Computed values

| Compound | Space group | Method | Cell volume V (hexagonal axes) [Å³] | Number of atoms in the cell | Volume per atom [Å³] |
|---|---|---|---|---|---|
| Y4PdAu2Zn | R-3m | r²SCAN | 541.0 | 24 | 22.54 |